First-principles data

Crystal & Space group & System & Method & Result \\
\hline
Na$_{2}$S$_{2}$ & P2$_{1}$/c & temperature: 300 & Boltzmann equation in r2SCAN & mean lattice thermal conductivity in r2SCAN at 300 K 1.59 W/(m K) \\
BaHf(BO$_{3}$)$_{2}$ & R$\bar{3}$ & temperature: 300 & Boltzmann equation in r2SCAN & mean lattice thermal conductivity in r2SCAN at 300 K 2.15 W/(m K) \\
Cs$_{2}$ThO$_{3}$ & C2/m & temperature: 300 & Boltzmann equation in r2SCAN & mean lattice thermal conductivity in r2SCAN at 300 K 1.04 W/(m K) \\
Cs$_{2}$SnBiAs & C2/m & temperature: 300 & Boltzmann equation in r2SCAN & mean lattice thermal conductivity in r2SCAN at 300 K 0.31 W/(m K); lattice thermal conductivity in its worst direction at 300 K by the Boltzmann equation in r2SCAN 0.21 W/(m K); ratio of the best direction's lattice thermal conductivity to the worst's at 300 K by the Boltzmann equation in r2SCAN 2.26; mean width of the phonons, as a share of their frequency, at 300 K by the Boltzmann equation in r2SCAN 6.7 %; share of the lattice thermal conductivity that is tunnelling between modes at 300 K by the Boltzmann equation in r2SCAN 23 % \\